{"compound": "ordered Hg0.2Zn0.8Te", "space_group": "No. 160", "system": "+3% uniaxial strain along [1-100], other dimensions held", "method": "Stillinger-Weber (force field)", "lowest q = 0 optical phonon frequency ν_opt (minus sign if imaginary) [cm⁻¹]": 26.88}
{"compound": "InMgTiCl6", "space_group": "No. 149", "system": "on the lattice of InCdTiCl6", "method": "DFT-PBEsol", "isotropic shear modulus μ (Hill approximation) [GPa]": 8.67, "isotropic Young's modulus in the Voigt–Reuss–Hill (VRH) scheme [GPa]": 22.25, "elastic modulus C11 [GPa]": 42.12, "elastic modulus C12 [GPa]": 17.87, "elastic modulus C13 [GPa]": 10.15, "elastic modulus C33 [GPa]": 15.86}
{"compound": "Ta2RhPt", "space_group": "No. 65", "method": "DFT-r2SCAN", "Drude plasma frequency [eV]": 6.85, "Fermi velocity v_F (rms) [×10⁵ m/s]": 6.69, "figure of merit ρ_0λ [×10⁻¹⁶ Ω m²]": 7.31, "lowest Drude plasma frequency [eV]": 6.77, "highest plasma frequency ω_p in any direction [eV]": 6.92, "product of resistivity and electron mean free path along the most favourable axis [×10⁻¹⁶ Ω m²]": 6.93}
{"compound": "MgGa2SnAs4", "space_group": "I-42m", "system": "holes", "method": "HSE06 + spin-orbit coupling", "600 K Seebeck coefficient when doped to 1e+18 carriers per cubic centimeter [uV/K]": 568, "600 K Seebeck coefficient when doped to 1e+19 carriers per cubic centimeter [uV/K]": 372, "600 K Seebeck coefficient when doped to 1e+20 carriers per cubic centimeter [uV/K]": 194, "600 K Seebeck coefficient when doped to 1e+21 carriers per cubic centimeter [uV/K]": 81}
{"compound": "YScNiRu", "space_group": "No. 99", "method": "DFT-r2SCAN", "mean net atomic charge of Y from Bader analysis [e]": 1.48, "mean net atomic charge of Sc from Bader analysis [e]": 1.49, "mean net atomic charge of Ni from Bader analysis [e]": -1.32, "mean net atomic charge of Ru from Bader analysis [e]": -1.65}
{"compound": "Sr2VS4", "space_group": "No. 34", "method": "r²SCAN+rVV10", "r.m.s. amplitude of vibration of strontium parallel to the a axis at 298 K [angstrom]": 0.141, "rms vibrational amplitude of Sr in the b direction at 298 K [angstrom]": 0.132, "rms vibrational amplitude of strontium in the c direction at 298 K [angstrom]": 0.148, "r.m.s. amplitude of vibration of vanadium parallel to the a axis at 298 K [angstrom]": 0.102, "rms vibrational amplitude of V in the b direction at 298 K [angstrom]": 0.105, "rms vibrational amplitude of vanadium in the c direction at 298 K [angstrom]": 0.100}
{"compound": "Tl2Pb2Se3", "space_group": "No. 12", "method": "r²SCAN+rVV10", "V/N [Å³ per atom]": 30.4}
{"compound": "Sc5Co2AuIn2", "space_group": "No. 127", "method": "DFT-r2SCAN", "closest Sc–Co contact distance [angstrom]": 2.50, "closest Sc–Au contact distance [angstrom]": 2.89, "closest Co–In contact distance [angstrom]": 3.02}